First-principles data

formula, space group, theory, result
triclinic La₆CoNiIn₂, P1̄, r²SCAN, shortest La–Co distance 2.55 Å; shortest La–Ni distance 2.65 Å; shortest La–In distance 3.44 Å
monoclinic C₁₄H₁₈Cl₂N₂S₂, P2₁/c, r2SCAN+rVV10, shortest H–N distance 1.06 Å; shortest C–H distance 1.08 Å; shortest C–N distance 1.34 Å; shortest C–S distance 1.81 Å; shortest H–Cl distance 1.95 Å
rhombohedral CaAu₄ZnIn₂, R3̄m, r²SCAN, shortest Au–In distance 2.73 Å; shortest Au–Zn distance 2.76 Å; shortest Ca–Au distance 3.14 Å
tetragonal YCoCuGe₂, I4̄m2, r²SCAN, shortest Co–Ge distance 2.39 Å; shortest Cu–Ge distance 2.39 Å; shortest Y–Ge distance 3.10 Å
LaFeCuAl5, Imm2, r²SCAN, shortest Fe–Al distance 2.33 Å; shortest Cu–Al distance 2.37 Å; shortest La–Cu distance 3.20 Å
triclinic C₈H₁₀FeN₄O₆S₂, P1̄, r2SCAN+rVV10, shortest O–H distance 0.98 Å; shortest N–H distance 1.03 Å; shortest C–H distance 1.08 Å; shortest C–O distance 1.27 Å; shortest C–N distance 1.35 Å; shortest C–S distance 1.69 Å
monoclinic Tl₄MnI₇, P2₁/m, r2SCAN+U+rVV10, shortest Mn–I distance 2.69 Å; shortest Tl–I distance 3.03 Å
SmB2C2, P4/mbm, r²SCAN, shortest B–C distance 1.53 Å; shortest Sm–C distance 2.74 Å
tetragonal FrRbH₂Cl₄, I422, r2SCAN+rVV10, shortest H–Cl distance 1.56 Å; shortest Fr–Cl distance 3.50 Å; shortest Rb–Cl distance 3.50 Å